tetragonal ZrZnIn$_{2}$ (space group P4/mmm, #123) / HSE06 / volume of the unit cell (4 atoms) 80.32 Å³ / volume per atom 20.08 Å³
tetragonal Ti$_{8}$Fe$_{6}$IrPt (space group I4/mmm, #139) / HSE06 / volume of the unit cell (Z = 2) 423.7 Å³
OsO4 (space group C2/c) / PBEsol / volume of the unit cell (Z = 4) 361.0 Å³ / volume per atom 18.05 Å³
monoclinic Nb$_{2}$WS$_{6}$ (space group C2/m, #12) / r²SCAN+D3(BJ) / volume of the unit cell (18 atoms) 346.9 Å³
rhombohedral AgIn$_{6}$Se$_{7}$ (space group R$\bar{3}$, #148) / PBEsol / volume of the unit cell (hexagonal axes) 987.4 Å³ / number of formula units Z 3
trigonal YAl$_{3}$N$_{4}$ (space group P3m1, #156) / r²SCAN / volume of the unit cell (Z = 1) 97.23 Å³
monoclinic Ti$_{2}$Nb$_{3}$Ru$_{5}$ (space group C2/m, #12) / r²SCAN / volume of the unit cell (Z = 2) 304.3 Å³
tetragonal Y$_{2}$CuZnAs$_{2}$O$_{2}$ (space group P$\bar{4}$m2, #115) / BEEF-vdW / volume of the unit cell 139.2 Å³ / number of atoms in the cell 8
CsNbS3 (space group Pm-3m) / SevenNet-0 (machine-learned potential) / volume of the unit cell (5 atoms) 120.2 Å³
tetragonal ordered Zr$_{0.5}$Hf$_{0.5}$S$_{2}$ (space group P$\bar{4}$m2, #115) / PET-MAD-S 1.6 (machine-learned potential) / volume of the unit cell (6 atoms) 125.3 Å³
Zn4HfSn3O12 (space group P-1) / PBEsol / volume of the unit cell (Z = 1) 221.6 Å³
rhombohedral PbBrI (space group R$\bar{3}$m, #166) / rVV10 / volume of the unit cell (hexagonal axes, Z = 6) 700.7 Å³